- Y5Zn(110) slab in P4/mmm, 10.0 Å thick film: vdW-DF3-opt1 electron work function 3.1 eV
- Rh3Si in I4/mcm, (101) surface, 6.5 Å film: MS1 electron work function 4.8 eV